Computed values

cubic Fr2MnCl6 [#225]; HSE; calculated lowest direct bandgap 2.28 eV; calculated band gap with SOC 2.23 eV